DFT results

Interstitial Sb in Ga7AlSb8 in F-43m was studied in HSE06, where its ZPL of the conduction-band-to-defect transition (initial charge state +1) equals 0.69 eV, its d_FC (electron capture, initial charge state +1) equals 0.15 eV, its vertical emission energy for radiative electron capture by the +1 state equals 0.54 eV and its full width at half maximum of the emission band at 300 K for electron capture at charge +1 equals 0.21 eV.
Ge vacancy in LaInGeS4 in P21 was studied in r²SCAN+rVV10 with HSE06 band edges, where its ZPL of the conduction-band-to-defect transition (initial charge state -1) equals 1.61 eV, its d_FC (electron capture, initial charge state -1) equals 0.60 eV, its mean phonon energy E_ph for capture of an electron by the -1 charge state equals 24 meV, its lower bound on the electron–phonon coupling strength (Huang–Rhys S) for electron capture at defect charge -1 equals 24.9, its configuration-coordinate crossing-point barrier for electron capture by the -1 charge state equals 0.42 eV and its vertical emission energy for radiative electron capture by the -1 state equals 1.01 eV.
Within r²SCAN with HSE06 band edges, C incorporated on the O sublattice in TaON in C2/m (site 4i at 0.36 0 0.79) (remark: further charges may be stable) is found to have a ZPL (h⁺ capture at q = -2) of 1.73 eV, a reorganization energy for hole capture by the q = -2 defect of 0.74 eV, an average phonon energy ⟨ħω⟩ for hole trapping at a defect of charge -2 of 56 meV, a lower limit on the Huang–Rhys factor for hole capture by a center of charge -2 of 13.3, a classical activation barrier to radiationless hole capture at a centre of charge -2 of 0.33 eV and a photoluminescence peak energy for radiative recombination of a valence-band hole with the defect in charge state -2 of 0.99 eV.
Within r²SCAN with HSE06 band edges, interstitial Al in CaAl4S7 in Pmn21 (remark: further charges may be stable) is found to have a ZPL of the conduction-band-to-defect transition (initial charge state +2) of 2.26 eV, a d_FC (electron capture, initial charge state +2) of 0.50 eV, a vertical emission energy for radiative electron capture by the +2 state of 1.76 eV and a full width at half maximum of the emission band at 300 K for electron capture at charge +2 of 0.45 eV.
A P-site vacancy in LaSi2P6 in Cmc21 (site 4a at 0 0.08 0.72) was studied in r²SCAN with HSE06 band edges, where its ZPL of the conduction-band-to-defect transition (initial charge state -1) equals 0.75 eV and its configuration-coordinate crossing-point barrier for electron capture by the -1 charge state equals 0.00 eV.
Within r²SCAN with HSE06 band edges, F incorporated on the O sublattice in Mg3Nb2O8 in Cmce (site 16g at 0.24 0.12 0.49) (remark: further charges may be stable) is found to have a ZPL (h⁺ capture at q = 0) of 4.27 eV, a reorganization energy for hole capture by the q = 0 defect of 1.36 eV, an average phonon energy ⟨ħω⟩ for hole trapping at a defect of charge 0 of 64 meV, a lower limit on the Huang–Rhys factor for hole capture by a center of charge 0 of 21.4, a classical activation barrier to radiationless hole capture at a centre of charge 0 of 1.55 eV and a photoluminescence peak energy for radiative recombination of a valence-band hole with the defect in charge state 0 of 2.91 eV.
Within r²SCAN with HSE06 band edges, an O-site vacancy in BaSr2AlO4F in I4/mcm is found to have a ZPL (h⁺ capture at q = 0) of 3.35 eV, a reorganization energy for hole capture by the q = 0 defect of 1.01 eV, an average phonon energy ⟨ħω⟩ for hole trapping at a defect of charge 0 of 57 meV, a lower limit on the Huang–Rhys factor for hole capture by a center of charge 0 of 17.7, a classical activation barrier to radiationless hole capture at a centre of charge 0 of 1.35 eV and a photoluminescence peak energy for radiative recombination of a valence-band hole with the defect in charge state 0 of 2.34 eV.
Within r²SCAN with HSE06 band edges, N incorporated on the O sublattice in orthorhombic LaTaO4 (site 4a at 0 0.47 0.39) (remark: The perfect crystal gains by a distortion that a defect or a carrier set off in another calculation, so it is probably unstable at 0 K, and these numbers are for the undistorted form) is found to have a ZPL of the conduction-band-to-defect transition (initial charge state 0) of 3.13 eV, a d_FC (electron capture, initial charge state 0) of 1.35 eV, a mean phonon energy E_ph for capture of an electron by the 0 charge state of 54 meV, a lower bound on the electron–phonon coupling strength (Huang–Rhys S) for electron capture at defect charge 0 of 24.9, a configuration-coordinate crossing-point barrier for electron capture by the 0 charge state of 0.59 eV and a vertical emission energy for radiative electron capture by the 0 state of 1.78 eV.
Within r²SCAN with HSE06 band edges, Al incorporated on the Sn sublattice in Sr4Hf3SnO12 in P-1 (remark: further charges may be stable) is found to have a ZPL of the conduction-band-to-defect transition (initial charge state 0) of 4.85 eV, a d_FC (electron capture, initial charge state 0) of 1.16 eV, a mean phonon energy E_ph for capture of an electron by the 0 charge state of 56 meV, a lower bound on the electron–phonon coupling strength (Huang–Rhys S) for electron capture at defect charge 0 of 20.8, a configuration-coordinate crossing-point barrier for electron capture by the 0 charge state of 2.92 eV and a vertical emission energy for radiative electron capture by the 0 state of 3.68 eV.
F incorporated on the O sublattice in AlTaO4 in I41md (site 8b at 0 0.2 0.25) was studied in r²SCAN with HSE06 band edges (remark: further charges may be stable), where its ZPL (h⁺ capture at q = 0) equals 3.52 eV, its reorganization energy for hole capture by the q = 0 defect equals 1.07 eV, its average phonon energy ⟨ħω⟩ for hole trapping at a defect of charge 0 equals 79 meV, its lower limit on the Huang–Rhys factor for hole capture by a center of charge 0 equals 13.6, its classical activation barrier to radiationless hole capture at a centre of charge 0 equals 1.40 eV and its photoluminescence peak energy for radiative recombination of a valence-band hole with the defect in charge state 0 equals 2.45 eV.
Within r²SCAN with HSE06 band edges, H at an interstitial site in V2O3(SeO4)2 in C2/c is found to have a ZPL (h⁺ capture at q = 0) of 2.44 eV, a reorganization energy for hole capture by the q = 0 defect of 0.38 eV, an average phonon energy ⟨ħω⟩ for hole trapping at a defect of charge 0 of 119 meV, a classical activation barrier to radiationless hole capture at a centre of charge 0 of 2.76 eV, a photoluminescence peak energy for radiative recombination of a valence-band hole with the defect in charge state 0 of 2.06 eV and an emission linewidth at 300 K for hole capture by the 0 charge state of 0.51 eV.
Within r²SCAN+rVV10 with HSE06 band edges, interstitial Te in MgHg3Te4 in P-43m is found to have a ZPL (h⁺ capture at q = +1) of 0.43 eV and a reorganization energy for hole capture by the q = +1 defect of 0.71 eV.
Within r²SCAN with HSE06 band edges, a P-site vacancy in Ag2Cd3P10 in R3m (site 9b at 0.18 0.82 0.24) is found to have a ZPL (h⁺ capture at q = 0) of 0.89 eV, a reorganization energy for hole capture by the q = 0 defect of 0.30 eV, an average phonon energy ⟨ħω⟩ for hole trapping at a defect of charge 0 of 19 meV, a lower limit on the Huang–Rhys factor for hole capture by a center of charge 0 of 15.8, a classical activation barrier to radiationless hole capture at a centre of charge 0 of 0.29 eV and a photoluminescence peak energy for radiative recombination of a valence-band hole with the defect in charge state 0 of 0.59 eV.
Sb incorporated on the Se sublattice in RbAgSe4 in P212121 (site 4a at 0.14 0.36 0.82) was studied in r²SCAN+rVV10 with HSE06 band edges, where its ZPL (h⁺ capture at q = -1) equals 1.12 eV, its reorganization energy for hole capture by the q = -1 defect equals 0.25 eV, its average phonon energy ⟨ħω⟩ for hole trapping at a defect of charge -1 equals 12 meV, its lower limit on the Huang–Rhys factor for hole capture by a center of charge -1 equals 19.9, its classical activation barrier to radiationless hole capture at a centre of charge -1 equals 0.78 eV and its photoluminescence peak energy for radiative recombination of a valence-band hole with the defect in charge state -1 equals 0.88 eV.
F incorporated on the O sublattice in HfTiO4 in P-1 (site 2i at 0.22 0.08 0.88) was studied in r²SCAN with HSE06 band edges, where its ZPL (h⁺ capture at q = 0) equals 3.91 eV, its reorganization energy for hole capture by the q = 0 defect equals 0.59 eV, its average phonon energy ⟨ħω⟩ for hole trapping at a defect of charge 0 equals 82 meV, its lower limit on the Huang–Rhys factor for hole capture by a center of charge 0 equals 7.2, its classical activation barrier to radiationless hole capture at a centre of charge 0 equals 4.63 eV and its photoluminescence peak energy for radiative recombination of a valence-band hole with the defect in charge state 0 equals 3.31 eV.
Within r²SCAN+rVV10 with HSE06 band edges, a Te-site vacancy in Ga2TeS2 in I41md (remark: further charges may be stable) is found to have a ZPL (h⁺ capture at q = -1) of 1.71 eV, a reorganization energy for hole capture by the q = -1 defect of 0.50 eV, an average phonon energy ⟨ħω⟩ for hole trapping at a defect of charge -1 of 26 meV, a lower limit on the Huang–Rhys factor for hole capture by a center of charge -1 of 19.4, a classical activation barrier to radiationless hole capture at a centre of charge -1 of 0.74 eV and a photoluminescence peak energy for radiative recombination of a valence-band hole with the defect in charge state -1 of 1.21 eV.
N on Se's site in Sr2GeSe4 in Ama2 (site 4b at 0.25 0.08 0.81) was studied in r²SCAN+rVV10 with HSE06 band edges, where its ZPL of the conduction-band-to-defect transition (initial charge state 0) equals 1.86 eV, its d_FC (electron capture, initial charge state 0) equals 0.57 eV, its mean phonon energy E_ph for capture of an electron by the 0 charge state equals 25 meV, its lower bound on the electron–phonon coupling strength (Huang–Rhys S) for electron capture at defect charge 0 equals 22.5, its configuration-coordinate crossing-point barrier for electron capture by the 0 charge state equals 0.74 eV and its vertical emission energy for radiative electron capture by the 0 state equals 1.29 eV.
S vacancy in Cu2MgSiSeS3 in Cm (site 2a at 0.89 0 0.73) was studied in r²SCAN with HSE06 band edges (remark: further charges may be stable), where its ZPL of the conduction-band-to-defect transition (initial charge state +2) equals 1.65 eV, its d_FC (electron capture, initial charge state +2) equals 0.32 eV, its mean phonon energy E_ph for capture of an electron by the +2 charge state equals 34 meV, its lower bound on the electron–phonon coupling strength (Huang–Rhys S) for electron capture at defect charge +2 equals 9.2, its configuration-coordinate crossing-point barrier for electron capture by the +2 charge state equals 1.41 eV and its vertical emission energy for radiative electron capture by the +2 state equals 1.33 eV.
Within r²SCAN+rVV10 with HSE06 band edges, an Al-site vacancy in chalcopyrite AgAlTe2 is found to have a ZPL of the conduction-band-to-defect transition (initial charge state -1) of 1.24 eV, a d_FC (electron capture, initial charge state -1) of 0.09 eV, a vertical emission energy for radiative electron capture by the -1 state of 1.15 eV and a full width at half maximum of the emission band at 300 K for electron capture at charge -1 of 0.16 eV.
C incorporated on the O sublattice in La2Ta3O8S2 in Pnnm (site 4g at 0.13 0.55 0) was studied in r²SCAN with HSE06 band edges (remark: further charges may be stable), where its ZPL of the conduction-band-to-defect transition (initial charge state -1) equals 1.02 eV, its d_FC (electron capture, initial charge state -1) equals 0.47 eV, its mean phonon energy E_ph for capture of an electron by the -1 charge state equals 39 meV, its lower bound on the electron–phonon coupling strength (Huang–Rhys S) for electron capture at defect charge -1 equals 12.2, its configuration-coordinate crossing-point barrier for electron capture by the -1 charge state equals 0.16 eV and its vertical emission energy for radiative electron capture by the -1 state equals 0.55 eV.
Within DD-RSH-CAM, Ca on B's site in h-BN in P63/mmc is found to have a ZPL of the conduction-band-to-defect transition (initial charge state 0) of 3.73 eV, a d_FC (electron capture, initial charge state 0) of 0.80 eV, a vertical emission energy for radiative electron capture by the 0 state of 2.93 eV and a full width at half maximum of the emission band at 300 K for electron capture at charge 0 of 0.75 eV.
Antisite S on the In sublattice in SrIn2S4 in Fddd (site 32h at 0.09 0 0.95) was studied in r²SCAN+rVV10 with HSE06 band edges, where its ZPL of the conduction-band-to-defect transition (initial charge state 0) equals 1.73 eV, its d_FC (electron capture, initial charge state 0) equals 0.65 eV, its mean phonon energy E_ph for capture of an electron by the 0 charge state equals 23 meV, its lower bound on the electron–phonon coupling strength (Huang–Rhys S) for electron capture at defect charge 0 equals 27.7, its configuration-coordinate crossing-point barrier for electron capture by the 0 charge state equals 0.46 eV and its vertical emission energy for radiative electron capture by the 0 state equals 1.09 eV.
S incorporated on the Cl sublattice in Au(SeO3)Cl in P-1 (site 2i at 0.27 0.2 0.43) was studied in r²SCAN+rVV10 with HSE06 band edges, where its ZPL (h⁺ capture at q = -1) equals 2.41 eV, its reorganization energy for hole capture by the q = -1 defect equals 0.41 eV, its average phonon energy ⟨ħω⟩ for hole trapping at a defect of charge -1 equals 35 meV, its lower limit on the Huang–Rhys factor for hole capture by a center of charge -1 equals 11.6, its classical activation barrier to radiationless hole capture at a centre of charge -1 equals 2.43 eV and its photoluminescence peak energy for radiative recombination of a valence-band hole with the defect in charge state -1 equals 2.00 eV.
Co incorporated on the Nb sublattice in LuNbO4 in P2/c was studied in r²SCAN with HSE06 band edges (remark: further charges may be stable), where its ZPL of the conduction-band-to-defect transition (initial charge state -1) equals 2.56 eV, its d_FC (electron capture, initial charge state -1) equals 0.72 eV, its mean phonon energy E_ph for capture of an electron by the -1 charge state equals 69 meV, its lower bound on the electron–phonon coupling strength (Huang–Rhys S) for electron capture at defect charge -1 equals 10.5, its configuration-coordinate crossing-point barrier for electron capture by the -1 charge state equals 1.16 eV and its vertical emission energy for radiative electron capture by the -1 state equals 1.83 eV.